First-principles data

Ti8FeCo2 in C2/m / DFT-r2SCAN / mean interband ε2 from 800 to 2500 nm 38
tetragonal Cu₂VNbSi₄ in P4mm / DFT-r2SCAN / mean interband ε2 from 800 to 2500 nm 23
monoclinic Au₃CuMg in C2/c / DFT-r2SCAN / mean interband ε2 from 800 to 2500 nm 30
hexagonal In₅NiY₃ in P-62m / DFT-r2SCAN / mean interband ε2 from 800 to 2500 nm 31
Hf4AlSnC2 in P-6m2 / DFT-r2SCAN / mean interband ε2 from 800 to 2500 nm 26
tetragonal TiSiTe in P4/nmm / r²SCAN+rVV10 / mean interband ε2 from 800 to 2500 nm 13
tetragonal Nb₄SiB in P4/mcc / DFT-r2SCAN / mean interband ε2 from 800 to 2500 nm 40
hexagonal Zn₃Ba₄Si₅ in P-6m2 / DFT-r2SCAN / mean interband ε2 from 800 to 2500 nm 13
tetragonal Au₅Ca₂Si in I4mm / DFT-r2SCAN / mean interband ε2 from 800 to 2500 nm 45
hexagonal VNbP in P-62m / DFT-r2SCAN / mean interband ε2 from 800 to 2500 nm 49
orthorhombic AlZnLa in Pnma / DFT-r2SCAN / mean interband ε2 from 800 to 2500 nm 39
tetragonal TaScSbO₆ in P4₂nm / DFT-r2SCAN / mean interband ε2 from 800 to 2500 nm 3.3